First-principles data

Calculations on monoclinic TiCoTe₄ (P2/m) with r2SCAN+rVV10 yield a formation enthalpy of -0.4 eV per atom. With PBEsol, we obtain for tetragonal Zn₃CrZr₄ (P4/mmm) (remark: without LO-TO splitting) a highest optical phonon frequency at Γ of 223 cm-1. With r2SCAN, we obtain for GeSi (C2/m) a rigidity modulus of 54.6 GPa, a Young's modulus of 133 GPa, a Poisson's ratio ν of 0.22, a volumetric mass density of 3.81 g/cm3, a modulus of hydrostatic compression of 78.8 GPa and an elastic anisotropy index Aᵁ of 0.20. With r2SCAN+rVV10, we obtain for triclinic SnTlCsS₃ (P1̄) a calculated lowest direct bandgap of 2.50 eV and a calculated E_gap with SO coupling of 2.17 eV.